Calculated properties

[r2SCAN+rVV10] monoclinic Na₂Li₃TlBr₆ (#12): calculated direct gap E_g,dir with spin-orbit coupling included = 3.72 eV
[r2SCAN+rVV10] α-quartz BeF₂, (202̄1) surface: surface energy per unit area = 0.93 J/m2
[hybrid DFT (HSE06)] Ti3W2Ru (P4/mmm): lowest optical phonon frequency at Γ (imaginary shown as negative) = 81.30 cm⁻¹
[r2SCAN with spin-orbit coupling, self-consistent] MnInAs (P4/nmm): magnetic anisotropy constant K (r²SCAN, self-consistent) = 0.59 MJ/m³, self-consistent r2SCAN magnetic anisotropy energy per magnetic atom = 0.261 meV
[hybrid DFT (HSE06)] trigonal NaCa₃Ta₂O₉ (#164): atomic volume = 13.2 Å³ per atom
[r2SCAN+rVV10] triclinic C₁₄H₁₁EuN₂O₁₁ (#2): volume dependence of the magnetic moment, ∂ln m/∂ln V = -0.03, K = 25.4 GPa
[r2SCAN+rVV10] C5H5Ag2Cl2NS (P21/c): slope of E_g versus pressure = -58.9 meV/GPa, calculated band gap volume deformation potential = 1.35 eV, calculated V(∂E_g^dir/∂V) = 1.49 eV, K = 22.9 GPa
[DFT (r2SCAN)] tetragonal YPt₄Au₈ (#139): Fermi-level DOS projected onto Y 4d orbitals (per eV per Y atom) = 0.21, Fermi-level DOS projected onto Pt 5d orbitals (per eV per Pt atom) = 0.52, Fermi-level DOS projected onto Au 5d orbitals (per eV per Au atom) = 0.13